Calculations on Zr3O2 (R3m) with r²SCAN yield a unit cell volume (hexagonal axes) of 676.4 Å³, a number of atoms in the cell of 45 and a volume per atom of 15.03 Å³.
With r²SCAN+U, we obtain for NiCrVO5 (C2/c) a volume of the unit cell of 374.7 Å³ and a number of atoms in the cell of 32.
With HSE06, we obtain for ZnSi<sub>7</sub>P<sub>2</sub> (R3m, No. 160) a unit cell volume (hexagonal axes) of 595.5 Å³ and a number of formula units Z of 3.
Calculations on fluorite-type platinum dialuminide (Fm-3m, No. 225) with r²SCAN yield a cell volume V of 205.8 Å³ and a number of formula units Z of 4.
Calculations on Ga<sub>3</sub>AlP<sub>3</sub>N (Pm, No. 6) with r²SCAN yield a cell volume (Z = 1) of 140.4 Å³.
Calculations on BaMgSn<sub>2</sub>S<sub>6</sub> (P1, No. 1) with r²SCAN+rVV10 yield a unit-cell volume (10 atoms) of 260.1 Å³.
With TPSS, we obtain for RhAg (Pm-3m, No. 221) a unit-cell volume of 31.20 Å³ and a number of formula units Z of 1.
With r²SCAN+D3(BJ)-ATM+SOC, we obtain for Pt<sub>2</sub>CdCu (P4/mmm, No. 123) a volume of the conventional unit cell (Z = 1) of 60.08 Å³ and a volume per atom of 15.02 Å³.